Task: estimate the DFT (r2SCAN) result for Si6O11S2 in C2.
Answer: unit cell volume 613.7 Å³ and number of formula units Z 2

Q: What does hybrid DFT (HSE06) give for the barium lanthanum ruthenium oxide Ba2LaRuO6 in R-3?
A: The cell volume (hexagonal axes) is 465.5 Å³ and the number of atoms in the cell is 30.

Task: estimate the PBEsol+D3(BJ) result for the silver gallium telluride AgGaTe2 in I-42d.
Answer: volume of the unit cell 466.0 Å³ and number of atoms in the cell 16

Q: What does MACE-MPA-0 (machine-learned potential) give for Cd2SeTe in P3m1?
A: The unit cell volume is 268.5 Å³ and the number of formula units Z is 2.

Q: What does DFT (LDA) give for the indium gallium phosphide In5GaP6 in P-4m2?
A: The unit cell volume (Z = 1) is 287.9 Å³.

Q: What does DFT (PBE) give for CdCl2-type NiCl2?
A: The volume of the unit cell (hexagonal axes, 9 atoms) is 212.2 Å³.

Q: What does EAM (force field) give for the Fe-Pt-Pd compound FePt2Pd6 in C2/m?
A: The unit-cell volume is 258.3 Å³, the number of atoms in the cell is 18 and the volume per atom is 14.35 Å³.

Task: estimate the DFT (r2SCAN) result for Be4AlPS4 in I-4.
Answer: volume of the unit cell (20 atoms) 313.0 Å³